Simulation summary

Cl6MgNiRb2 (space group P4/mmm) / r2SCAN+rVV10 / cell volume V 468.8 Å³ / number of formula units Z 2
tetragonal calcium dichloride / PET-OMAD-S (machine-learned potential) / cell volume V 166.3 Å³ / number of formula units Z 2
AgNa3S2 (space group Ibam) / r²SCAN / cell volume V 553.0 Å³ / number of atoms in the cell 24
Mo5N4 (space group Pnma) / r²SCAN / cell volume V (Z = 4) 385.9 Å³
NbMo3N4 (space group P2/m) / GGA-PBEsol / cell volume V (Z = 1) 79.91 Å³
Fe4PdRh3 (space group P4/nmm) / r²SCAN / cell volume V (16 atoms) 215.8 Å³
Li2InAlS4 (space group P-42m) / r2SCAN+rVV10 / cell volume V 166.5 Å³ / number of formula units Z 1
N6NbReY2 (space group Pc) / r²SCAN / cell volume V 245.0 Å³ / number of formula units Z 2 / volume per atom 12.25 Å³